{"compound": "a-Ta2O5-HfO2 (33.3 mol% HfO2, balance Ta2O5)", "method": "r2SCAN+rVV10", "remark": "a learned potential made the glass", "density [g/cm³]": 7.86}
{"compound": "P63/mmc GaSe(0001) on C2/m Zn2V2O7(021)", "method": "r2SCAN+rVV10 with HSE06 band edges", "valence offset (film less substrate) [eV]": 3.09, "conduction offset (film less substrate) [eV]": 1.44}